rhombohedral InTeS₂ (R3̄m)
functional: r2SCAN+rVV10
partial DOS of In 5s states at EF per eV and In atom: 0.018
partial DOS of In 5p states at EF per eV and In atom: 0.026
partial DOS of Te 5s states at EF per eV and Te atom: 0.003
partial DOS of Te 5p states at EF per eV and Te atom: 1.13
partial DOS of S 3p states at EF per eV and S atom: 0.060

Y2InGe (P21/m)
functional: r2SCAN
partial DOS of Y 4d states at EF per eV and Y atom: 0.96
partial DOS of In 5s states at EF per eV and In atom: 0.010
partial DOS of In 5p states at EF per eV and In atom: 0.32
partial DOS of Ge 4s states at EF per eV and Ge atom: 0.010
partial DOS of Ge 4p states at EF per eV and Ge atom: 0.17

Y4Ni13C4 (Cmmm)
functional: r2SCAN
partial DOS of Y 4d states at EF per eV and Y atom: 0.27
partial DOS of Ni 3d states at EF per eV and Ni atom: 0.47
partial DOS of C 2p states at EF per eV and C atom: 0.20

orthorhombic SrCu₂Al₃ (Cmcm)
functional: r2SCAN
partial DOS of Sr 4d states at EF per eV and Sr atom: 0.31
partial DOS of Cu 3d states at EF per eV and Cu atom: 0.052
partial DOS of Al 3p states at EF per eV and Al atom: 0.19

rhombohedral La₂Co₃Si (R3̄m)
functional: r2SCAN
partial DOS of La 5d states at EF per eV and La atom: 0.38
partial DOS of La 4f states at EF per eV and La atom: 0.081
partial DOS of Co 3d states at EF per eV and Co atom: 0.56
partial DOS of Si 3p states at EF per eV and Si atom: 0.20

triclinic Ca₄IrIn (P1̄)
functional: r2SCAN
partial DOS of Ca 3d states at EF per eV and Ca atom: 0.26
partial DOS of Ir 5d states at EF per eV and Ir atom: 0.18
partial DOS of In 5s states at EF per eV and In atom: 0.022
partial DOS of In 5p states at EF per eV and In atom: 0.57

tetragonal Ca₂Ir (I4/mcm)
functional: r2SCAN
partial DOS of Ca 3d states at EF per eV and Ca atom: 0.35
partial DOS of Ir 5d states at EF per eV and Ir atom: 0.35

La2ScIr4As3 (P-4m2)
functional: r2SCAN
partial DOS of La 5d states at EF per eV and La atom: 0.60
partial DOS of La 4f states at EF per eV and La atom: 0.091
partial DOS of Sc 3d states at EF per eV and Sc atom: 0.63
partial DOS of Ir 5d states at EF per eV and Ir atom: 0.31
partial DOS of As 4s states at EF per eV and As atom: 0.025
partial DOS of As 4p states at EF per eV and As atom: 0.20

Ba2Pd2Sn (C2/c)
functional: r2SCAN
partial DOS of Ba 5d states at EF per eV and Ba atom: 0.59
partial DOS of Pd 4d states at EF per eV and Pd atom: 0.32
partial DOS of Sn 5s states at EF per eV and Sn atom: 0.048
partial DOS of Sn 5p states at EF per eV and Sn atom: 0.91

orthorhombic TiIrPd (Cmcm)
functional: r2SCAN
partial DOS of Ti 3d states at EF per eV and Ti atom: 0.76
partial DOS of Ir 5d states at EF per eV and Ir atom: 0.56
partial DOS of Pd 4d states at EF per eV and Pd atom: 0.28

orthorhombic SrCaPd₂Sn₄ (Amm2)
functional: r2SCAN
partial DOS of Sr 4d states at EF per eV and Sr atom: 0.31
partial DOS of Ca 3d states at EF per eV and Ca atom: 0.26
partial DOS of Pd 4d states at EF per eV and Pd atom: 0.15
partial DOS of Sn 5s states at EF per eV and Sn atom: 0.062
partial DOS of Sn 5p states at EF per eV and Sn atom: 0.31

SrNiRuB2 (I-4m2)
functional: r2SCAN
partial DOS of Sr 4d states at EF per eV and Sr atom: 0.12
partial DOS of Ni 3d states at EF per eV and Ni atom: 0.12
partial DOS of Ru 4d states at EF per eV and Ru atom: 0.10
partial DOS of B 2p states at EF per eV and B atom: 0.11

monoclinic Ta₅Co (C2/m)
functional: r2SCAN
partial DOS of Ta 5d states at EF per eV and Ta atom: 0.61
partial DOS of Co 3d states at EF per eV and Co atom: 0.25

orthorhombic CuZnRhO₄ (Imma)
functional: r2SCAN+U
partial DOS of Cu 3d states at EF per eV and Cu atom: 0.086
partial DOS of Zn 3d states at EF per eV and Zn atom: 0.029
partial DOS of Rh 4d states at EF per eV and Rh atom: 0.96
partial DOS of O 2p states at EF per eV and O atom: 0.22

orthorhombic NaCuCo₂F₈ (Cmmm)
functional: r2SCAN+U
partial DOS of Cu 3d states at EF per eV and Cu atom: 1.01
partial DOS of Co 3d states at EF per eV and Co atom: 1.94
partial DOS of F 2p states at EF per eV and F atom: 0.18

cubic V₆RhAu (Pm3̄)
functional: r2SCAN
partial DOS of V 3d states at EF per eV and V atom: 1.15
partial DOS of Rh 4d states at EF per eV and Rh atom: 0.48
partial DOS of Au 5d states at EF per eV and Au atom: 0.27

tetragonal FrAmTe₄ (P4/nbm)
functional: r2SCAN+rVV10
partial DOS of Am 6d states at EF per eV and Am atom: 0.16
partial DOS of Am 5f states at EF per eV and Am atom: 1.72
partial DOS of Te 5s states at EF per eV and Te atom: 0.004
partial DOS of Te 5p states at EF per eV and Te atom: 0.24

orthorhombic Ag₃Au₂Sn (Fddd)
functional: r2SCAN
partial DOS of Ag 4d states at EF per eV and Ag atom: 0.046
partial DOS of Au 5d states at EF per eV and Au atom: 0.068
partial DOS of Sn 5s states at EF per eV and Sn atom: 0.087
partial DOS of Sn 5p states at EF per eV and Sn atom: 0.47

tetragonal Ni₉AlSb₂ (P4/mmm)
functional: r2SCAN
partial DOS of Ni 3d states at EF per eV and Ni atom: 0.41
partial DOS of Al 3p states at EF per eV and Al atom: 0.090
partial DOS of Sb 5s states at EF per eV and Sb atom: 0.007
partial DOS of Sb 5p states at EF per eV and Sb atom: 0.26

SrGaF6 (Fm-3m)
functional: r2SCAN
partial DOS of Sr 4d states at EF per eV and Sr atom: 0.028
partial DOS of Ga 4s states at EF per eV and Ga atom: 0.00
partial DOS of Ga 4p states at EF per eV and Ga atom: 0.004
partial DOS of F 2p states at EF per eV and F atom: 1.78

hexagonal CoNi₅ (P6̄m2)
functional: r2SCAN
partial DOS of Co 3d states at EF per eV and Co atom: 0.78
partial DOS of Ni 3d states at EF per eV and Ni atom: 1.19

monoclinic Mg₈Pt₂Cu (C2/m)
functional: r2SCAN
partial DOS of Pt 5d states at EF per eV and Pt atom: 0.13
partial DOS of Cu 3d states at EF per eV and Cu atom: 0.049

orthorhombic La₂Co₂Rh₃B₄ (Fmmm)
functional: r2SCAN
partial DOS of La 5d states at EF per eV and La atom: 0.52
partial DOS of La 4f states at EF per eV and La atom: 0.091
partial DOS of Co 3d states at EF per eV and Co atom: 0.48
partial DOS of Rh 4d states at EF per eV and Rh atom: 0.27
partial DOS of B 2p states at EF per eV and B atom: 0.18

tetragonal Er₅Ir₄Si₁₀ (P4/mbm)
functional: r2SCAN
partial DOS of Er 5d states at EF per eV and Er atom: 0.45
partial DOS of Ir 5d states at EF per eV and Ir atom: 0.32
partial DOS of Si 3p states at EF per eV and Si atom: 0.23